Simulation summary

1. Cu2 Mg1 S4 Si1 in #31: DFT (r2SCAN) elastic tensor component C44 26.9 GPa, elastic tensor component C55 27.7 GPa, elastic tensor component C66 29.7 GPa